formula; space group; functional; result
LaRhO3; Pnma; r²SCAN; volume of the conventional unit cell (20 atoms) 250.8 Å³
In2AlGa5Te4S4; Cm; PET-OMAD-S+D3(BJ) (machine-learned potential); "unit cell volume (32 atoms) 790.5 Å³; volume per atom 24.70 Å³"
BaAg2As2; I4/mmm; PBEsol; "cell volume 225.5 Å³; number of atoms in the cell 10; volume per atom 22.55 Å³"
Sc2SnGe; C2/m; r²SCAN; "unit cell volume 1780 Å³; number of atoms in the cell 80"